{"compound": "EuAl2CmO6", "space_group": "No. 44", "method": "DFT-r2SCAN", "formation energy E_f calculated with spin–orbit coupling (SOC) [eV atom⁻¹]": -3.373, "total DOS at the Fermi energy calculated with SOC [per eV per atom]": 0.35}